KP (P212121), electrons
functional: HSE06+SOC
peak τ-scaled power factor σS²/τ at 300 K: 5.3 ×10¹⁰ W/(m K² s)
peak τ-scaled power factor σS²/τ at 600 K: 15 ×10¹⁰ W/(m K² s)
peak τ-scaled power factor σS²/τ at 900 K: 25 ×10¹⁰ W/(m K² s)

LiBa4CuO4(CO3)2 (I-42m), electrons
functional: HSE06+SOC
peak τ-scaled power factor σS²/τ at 300 K: 7.6 ×10¹⁰ W/(m K² s)
peak τ-scaled power factor σS²/τ at 600 K: 14 ×10¹⁰ W/(m K² s)
peak τ-scaled power factor σS²/τ at 900 K: 18 ×10¹⁰ W/(m K² s)